With r²SCAN with HSE06 band edges, we obtain for Zn on Ga's site in AgZnGaS3 (space group Cm) (in the growth that favours it most) (remark: further charges may be stable) a formation energy with Fermi level at valence band top (charge +1) of 1.29 eV, a formation energy with Fermi level at valence band top (charge 0) of 0.37 eV and a formation energy with Fermi level at valence band top (charge -1) of 0.82 eV. With r2SCAN, we obtain for AlHNaSb (space group P6<sub>3</sub>mc) a lowest optical phonon at the zone centre (negative if imaginary) of 42.80 cm⁻¹. With GFN1-xTB (tight binding), we obtain for In3Al2P3As2 (space group R3m) (remark: without LO-TO splitting) a top optical phonon of 398 cm⁻¹. With PBEsol, we obtain for Cl<sub>3</sub>Pu (space group P6<sub>3</sub>/m) a net moment of 1.2 μB per atom. With r2SCAN, we obtain for Nb<sub>2</sub>Zn (space group P4<sub>2</sub>/mnm) a plasma frequency of 2.48 eV, a rms Fermi velocity of 2.20 ×10⁵ m/s, a resistivity times mean free path of 19.9 ×10⁻¹⁶ Ω m², a lowest plasma frequency of 2.22 eV, a highest plasma frequency of 2.94 eV and a resistivity times mean free path along best axis of 17.0 ×10⁻¹⁶ Ω m². Calculations on CaCoN<sub>4</sub>Nb<sub>2</sub> (space group Cmcm) with r2SCAN yield a net moment of 0.0 μB per atom. Calculations on Rb2HgBrCl3 (space group Immm) with r²SCAN+rVV10 yield an electron density of states mass of 0.63 m_e, an effective density of conduction states at 300 K of 1.3e+19 per cm³, a distance to the next conduction band of 3.02 eV, a hole mass of 0.51 m_e, a hole density of states mass of 1.5 m_e and an effective density of valence states at 300 K of 4.5e+19 per cm³. Calculations on PSbSr<sub>3</sub> (space group P2<sub>1</sub>/c) with r²SCAN+rVV10 yield an elastic constant (C46) of 3.0 GPa.